{"formula": "Na5UO5", "sg": "C2/m", "xc": "DFT (r2SCAN)", "cell volume [Å³]": 635.8, "number of formula units Z": 4}